formula & space group & functional & result \\
\hline
Cs4NpF10 & I4/m & r²SCAN & electron density of states mass 28 m_e; effective density of conduction states at 300 K 3.8e+21 per cm³; distance to the next conduction band of its spin 0.01 eV; hole mass 50 m_e; hole density of states mass 23 m_e; effective density of valence states at 300 K 2.7e+21 per cm³ \\
LiNa$_2$RbH$_4$ & Cmcm & r²SCAN & electron density of states mass 0.66 m_e; effective density of conduction states at 300 K 1.4e+19 per cm³; distance to the next conduction band 0.18 eV; hole mass 2.3 m_e; hole density of states mass 4.6 m_e; effective density of valence states at 300 K 2.4e+20 per cm³ \\
AlCaKTe$_3$ & Cmcm & r2SCAN+rVV10 & electron density of states mass 0.45 m_e; effective density of conduction states at 300 K 7.5e+18 per cm³; distance to the next conduction band 0.30 eV; hole mass 0.72 m_e; hole density of states mass 2.8 m_e; effective density of valence states at 300 K 1.2e+20 per cm³ \\
Mg$_2$SeS & R$\bar{3}$m & r²SCAN & electron density of states mass 0.71 m_e; effective density of conduction states at 300 K 1.5e+19 per cm³; distance to the next conduction band 1.62 eV; hole mass 0.83 m_e; hole density of states mass 2.2 m_e; effective density of valence states at 300 K 8.2e+19 per cm³ \\
Ni2PdF6 & P42/mnm & r2SCAN+U & electron density of states mass 5.3 m_e; effective density of conduction states at 300 K 3.1e+20 per cm³; distance to the next conduction band of its spin 0.01 eV; hole mass 3.8 m_e; hole density of states mass 8.1 m_e; effective density of valence states at 300 K 5.8e+20 per cm³ \\
Cd$_3$PI$_2$Cl & Pm & r2SCAN+rVV10 & electron density of states mass 0.24 m_e; effective density of conduction states at 300 K 2.9e+18 per cm³; distance to the next conduction band 0.89 eV; hole mass 0.52 m_e; hole density of states mass 1.2 m_e; effective density of valence states at 300 K 3.2e+19 per cm³ \\
BaGaIrO6 & P312 & r²SCAN & electron density of states mass 17 m_e; effective density of conduction states at 300 K 1.8e+21 per cm³; distance to the next conduction band of its spin 0.00 eV; hole mass 6.1 m_e; hole density of states mass 8.8 m_e; effective density of valence states at 300 K 6.5e+20 per cm³ \\
lithium cobalt phosphate & C2/c & r2SCAN+U & electron density of states mass 21 m_e; effective density of conduction states at 300 K 2.4e+21 per cm³; distance to the next conduction band of its spin 0.00 eV; hole mass 4.2 m_e; hole density of states mass 5.2 m_e; effective density of valence states at 300 K 2.9e+20 per cm³ \\
Rb2NaGeBr5 & Cmc21 & r2SCAN+rVV10 & electron density of states mass 2.8 m_e; effective density of conduction states at 300 K 1.2e+20 per cm³; distance to the next conduction band 0.45 eV; hole mass 0.92 m_e; hole density of states mass 1.9 m_e; effective density of valence states at 300 K 6.7e+19 per cm³ \\
BiAuIn4Se8 & R3m & r2SCAN+rVV10 & electron density of states mass 0.37 m_e; effective density of conduction states at 300 K 5.7e+18 per cm³; distance to the next conduction band 0.71 eV; hole mass 1.4 m_e; hole density of states mass 7.8 m_e; effective density of valence states at 300 K 5.5e+20 per cm³ \\
ErBi2O4Br & P4/mmm, #123 & r²SCAN & electron density of states mass 0.28 m_e; effective density of conduction states at 300 K 3.7e+18 per cm³; distance to the next conduction band 2.05 eV; hole mass 0.97 m_e; hole density of states mass 1.9 m_e; effective density of valence states at 300 K 6.4e+19 per cm³ \\
VZn$_2$N$_3$ & Cmc2$_1$ & r²SCAN & electron density of states mass 0.85 m_e; effective density of conduction states at 300 K 2e+19 per cm³; distance to the next conduction band 0.50 eV; hole mass 1.2 m_e; hole density of states mass 2.1 m_e; effective density of valence states at 300 K 7.8e+19 per cm³ \\
GdClF$_2$ & Cmcm & r²SCAN & electron density of states mass 30 m_e; effective density of conduction states at 300 K 4.2e+21 per cm³; distance to the next conduction band of its spin 0.00 eV; distance to the conduction bottom of the other spin 1.41 eV; hole mass 2.4 m_e; hole density of states mass 5.8 m_e \\
CrLa$_2$N$_4$ & Pnma & r²SCAN & electron density of states mass 2.6 m_e; effective density of conduction states at 300 K 1e+20 per cm³; distance to the next conduction band 0.00 eV; hole mass 1.5 m_e; hole density of states mass 2.5 m_e; effective density of valence states at 300 K 9.6e+19 per cm³ \\
Sr$_3$AsN & C2/m & r2SCAN+rVV10 & electron density of states mass 0.21 m_e; effective density of conduction states at 300 K 2.4e+18 per cm³; distance to the next conduction band 0.98 eV; hole mass 0.33 m_e; hole density of states mass 0.37 m_e; effective density of valence states at 300 K 5.7e+18 per cm³ \\
PbCsSbBr$_6$ & P312 & r2SCAN+rVV10 & electron density of states mass 0.90 m_e; effective density of conduction states at 300 K 2.1e+19 per cm³; distance to the next conduction band 0.33 eV; hole mass 13 m_e; hole density of states mass 17 m_e; effective density of valence states at 300 K 1.8e+21 per cm³ \\
TaP$_4$S$_4$Cl$_5$ & P$\bar{1}$ & r2SCAN+rVV10 & electron density of states mass 12 m_e; effective density of conduction states at 300 K 1e+21 per cm³; distance to the next conduction band 0.00 eV; hole mass 3.2 m_e; hole density of states mass 3.0 m_e; effective density of valence states at 300 K 1.3e+20 per cm³ \\
BiInPd$_2$Ti$_2$ & I$\bar{4}$2d & r²SCAN & electron density of states mass 2.0 m_e; effective density of conduction states at 300 K 7.2e+19 per cm³; distance to the next conduction band 0.00 eV; hole mass 1.4 m_e; hole density of states mass 4.0 m_e; effective density of valence states at 300 K 2e+20 per cm³ \\
K2Au2NpSe4 & C2/m & r2SCAN+rVV10 & electron density of states mass 4.6 m_e; effective density of conduction states at 300 K 2.5e+20 per cm³; distance to the next conduction band of its spin 0.03 eV; hole mass 0.93 m_e; hole density of states mass 2.2 m_e; effective density of valence states at 300 K 8.1e+19 per cm³ \\
HgCu$_2$Ba$_3$O$_6$ & P4/mmm & r²SCAN & electron density of states mass 2.0 m_e; effective density of conduction states at 300 K 7.3e+19 per cm³; distance to the next conduction band of its spin 0.00 eV; hole mass 0.49 m_e; hole density of states mass 2.6 m_e; effective density of valence states at 300 K 1.1e+20 per cm³ \\
SnTi$_3$O$_8$ & P2 & r²SCAN & electron density of states mass 2.0 m_e; effective density of conduction states at 300 K 7.1e+19 per cm³; distance to the next conduction band 0.31 eV; hole mass 3.4 m_e; hole density of states mass 3.4 m_e; effective density of valence states at 300 K 1.6e+20 per cm³ \\
SnSrTeO$_6$ & P312 & r²SCAN & electron density of states mass 0.45 m_e; effective density of conduction states at 300 K 7.5e+18 per cm³; distance to the next conduction band 3.02 eV; hole mass 6.6 m_e; hole density of states mass 10 m_e; effective density of valence states at 300 K 7.9e+20 per cm³ \\
barium superoxide & C2 & r²SCAN & electron density of states mass 19 m_e; effective density of conduction states at 300 K 2.1e+21 per cm³; distance to the next conduction band of its spin 0.17 eV; hole mass 5.9 m_e; hole density of states mass 7.2 m_e; effective density of valence states at 300 K 4.8e+20 per cm³ \\
AlNbP$_2$O$_{12}$S & Cc & r²SCAN & electron density of states mass 5.2 m_e; effective density of conduction states at 300 K 3e+20 per cm³; distance to the next conduction band 0.07 eV; hole mass 4.0 m_e; hole density of states mass 6.4 m_e; effective density of valence states at 300 K 4.1e+20 per cm³ \\